DFT results

Task: estimate the r2SCAN result for the (010) surface of VWO4 (Pbcn).
Answer: work function 3.0 eV

Q: What does r2SCAN give for YbPdTl (P-62m)?
A: The nearest neighbours (Pd–Tl) is 2.83 Å and the nearest neighbours (Yb–Pd) is 3.06 Å.

Task: estimate the r2SCAN+rVV10 result for Cs2SiSe4 (C2/m) (300 K).
Answer: cubic forces at classical thermal displacements percent of harmonic 22, four phonon percent of heat carrying phonons scattering 10 and tunnelling percent of conductivity 17

Task: estimate the r2SCAN result for Sc2IrCu (P4/mmm).
Answer: plasma frequency 5.07 eV, rms Fermi velocity 5.91 ×10⁵ m/s, resistivity times mean free path 11.7 ×10⁻¹⁶ Ω m², lowest plasma frequency 4.60 eV, highest plasma frequency 5.91 eV and resistivity times mean free path along best axis 9.17 ×10⁻¹⁶ Ω m²

Task: estimate the r2SCAN result for AcNiZn (P-6m2).
Answer: theoretical band gap 0.0 eV

Q: What does r2SCAN+rVV10 give for the (112) surface of LiNO3·3H2O (Cmcm) (ending in O (out of NO3H) over H, NO2H (out of NO3H) and H)?
A: The surface energy is 0.3 J/m2.

Q: What does r2SCAN+rVV10 give for C26H38N6S2 (P-1)?
A: The shear modulus is 5.4 GPa, the Young's modulus is 14.2 GPa, the Poisson ratio is 0.31, the density is 1.33 g/cm³, the hydrostatic bulk modulus is 11.6 GPa and the universal anisotropy index is 2.4.

Task: estimate the r2SCAN+U result for Ni15O16 (R-3m).
Answer: states at the Fermi level per eV per atom of its element (Ni 3d) 0.11 and states at the Fermi level per eV per atom of its element (O 2p) 0.22

Task: estimate the r2SCAN with HSE06 band edges result for Cr on Ga's site in Ga7AlO12 (P-1) (site 2i at 0.09 0.09 0.7).
Answer: emission width at 300 K (electron capture at charge +2) 0.72 eV

Task: estimate the r2SCAN result for La2Ni3AlSi4 (P-4m2).
Answer: quadrupole coupling size (Al) 5.17 MHz and highest NQR line (Al) 1.55 MHz

Task: estimate the r2SCAN result for Li4TaNb3O12 (R3).
Answer: rms displacement at 298 K (O, c) 0.080 Å and rms displacement at 298 K (O, perpendicular to c) 0.078 Å

Q: What does r2SCAN+rVV10 give for Re(NH3)2O(OH)2·2H2O (P-1)?
A: The density is 3.24 g/cm³, the energy above competing phases is 44 meV/atom and the cohesive energy is 3.84 eV/atom.

Q: What does r2SCAN give for La2NiIr3Ga4 (P-4m2)?
A: The states at the Fermi level is 0.54 per eV per atom.

Q: What does r2SCAN+rVV10 give for cubic YMg(110) on rock-salt HgPo(110)?
A: The work of separation is 2.37 J/m² and the shortest distance across is 2.93 Å.

Q: What does r2SCAN+rVV10 shifted to the HSE06 gap give for BaFe2Se3 (Pm)?
A: The refractive index at long wavelengths is 2.76, the electronic permittivity is 7.60, the refractive index at 589 nm is 3.58, the birefringence at long wavelengths is 0.277, the birefringence at 589 nm is 0.863 and the onset of direct absorption at 1 per μm is 2.00 eV.

Q: What does r2SCAN give for DyNi4Cd (F-43m)?
A: The interband ε2 (0.5 eV) is 60, the interband ε2 (0.75 eV) is 71, the interband ε2 (1 eV) is 48, the interband ε2 (1.25 eV) is 40, the interband ε2 (1.5 eV) is 34 and the interband ε2 (2 eV) is 18.

Task: estimate the r2SCAN result for FrGa3 (I-4m2).
Answer: energy above hull 0.0 meV/atom, density 6.64 g/cm³ and formation energy with spin-orbit coupling -0.170 eV/atom

Q: What does r2SCAN+rVV10 give for Mg(0001)/C-terminated WC(0001) (tungsten carbide structure)?
A: The work of separation is 4.49 J/m², the work of adhesion (at most twice the metal's surface energy) is 1.33 J/m², the contact angle is 0 degrees and the spacing is 1.32 Å.

Task: estimate the r2SCAN result for SrMgNi4 (F-43m).
Answer: states at the Fermi level 0.70 per eV per atom

Q: What does r2SCAN+rVV10 give for La4PS3 (I4/mmm)?
A: The absorption of a small sphere in water (400 to 700 nm) is 17 μm²/μm³ and the absorption of a small sphere in water (700 to 1350 nm) is 31 μm²/μm³.

Q: What does r2SCAN with spin–orbit coupling give for free carriers (electrons) in PbSbF7 (P-1)?
A: The Seebeck coefficient at 900 K (doping 1e+18 per cm³) is -672 μV/K, the Seebeck coefficient at 900 K (doping 1e+19 per cm³) is -474 μV/K, the Seebeck coefficient at 900 K (doping 1e+20 per cm³) is -278 μV/K and the Seebeck coefficient at 900 K (doping 1e+21 per cm³) is -96 μV/K.

Task: estimate the r2SCAN+U result for Mn2CrSbO6 (P21/c) (remark: without LO-TO splitting).
Answer: highest zone-center phonon 725 cm-1

Task: estimate the r2SCAN+rVV10 with HSE06 band edges result for a Cd self-interstitial in Cd3BeTe4 (I-42m) (under the most favorable growth conditions for the defect) (remark: further charges may be stable).
Answer: formation energy with Fermi level at valence band top (charge +2) 0.02 eV, formation energy with Fermi level at valence band top (charge +1) 1.04 eV and formation energy with Fermi level at valence band top (charge 0) 2.30 eV

Q: What does r2SCAN give for NpOs2 (Fd-3m)?
A: The density is 19 g/cm³.